Simulation summary

[PET-OMat-S (machine-learned potential)] vacancy-ordered double perovskite rubidium hexabromotellurate: volume of the unit cell = 1378 Å³, number of atoms in the cell = 36
[PET-OMat-S (machine-learned potential)] SnZn4SSe4 in C2/m, no. 12: volume of the unit cell = 417.4 Å³, number of atoms in the cell = 20
[AM05] ScAgAl in P-6m2, no. 187: volume of the unit cell (Z = 1) = 55.21 Å³
[HSE06] Zr6ScGa2N3 in C2/m, no. 12: volume of the unit cell = 401.7 Å³, number of formula units Z = 2, volume per atom = 16.74 Å³
[PBEsol] barium monogermanide in Cmcm, no. 63: volume of the unit cell (Z = 4) = 255.6 Å³
[r²SCAN] Hf4Ni4TlInSb2 in I-4, no. 82: volume of the unit cell (Z = 2) = 448.3 Å³
[r²SCAN] A15 vanadium-gallium: volume of the unit cell = 107.8 Å³, number of formula units Z = 2
[rev-vdW-DF2] GePbC3 in R-3m, no. 166: volume of the unit cell (hexagonal axes, Z = 6) = 413.2 Å³